## Co2CsSe6Ta (Cm, #8)
r²SCAN results
net moment: 0.00 μB/formula unit

## AsFe8 (I4/mmm, #139)
r²SCAN results
net moment: 21.70 μB/formula unit